Calculated properties

* FePd8 (I4/mmm): r2SCAN with spin–orbit coupling hardness parameter κ 0.90, theoretical maximum energy product 60 kJ/m³, magnetic polarization J (spin only) 0.55 T
* NiPt3 (Cmmm): r2SCAN with spin–orbit coupling hardness parameter κ 3.29, theoretical maximum energy product 22 kJ/m³, magnetic polarization J (spin only) 0.33 T